hybrid DFT (HSE06) predicts that AgAl2CuSe4 in I-4, no. 82 (remark: doubtful: it includes the strain energy of another functional's geometry) has an enthalpy of mixing ΔH_mix from the I-42d end members AgAlSe2 and CuAlSe2 of 9.645 meV atom⁻¹.